At the r²SCAN+rVV10 level, MoSeS on PtSTe shows an E_bind of 16.42 meV/Å², a d_int of 3.59 Å and an interface dipole of 0.197 eV.
According to r²SCAN+rVV10, the HfSSe/W₀.₅Mo₀.₅Te₂ vdW heterojunction (remark: unreliable, as it has next to no gap) has an E_bind of 15.7 meV/Å², a d_int of 3.67 Å and an interface dipole of 0.145 eV.
At the r²SCAN+rVV10 level, the yttrium oxyiodide/gallium germanium telluride vdW heterojunction shows an E_bind of 11.2 meV/Å², a d_int of 3.91 Å and an interface dipole of -0.0636 eV.
According to r²SCAN+rVV10, the W₀.₇₅Mo₀.₂₅S₂/hafnium disulfide vdW heterojunction has an E_bind of 15.91 meV/Å², a d_int of 3.336 Å and an interface dipole of -0.036 eV.
At the r²SCAN+rVV10 level, the MgAl₂Se₄/tin disulfide vdW heterojunction (remark: unreliable, as it has next to no gap) shows an E_bind of 11.9 meV/Å² and a d_int of 3.54 Å.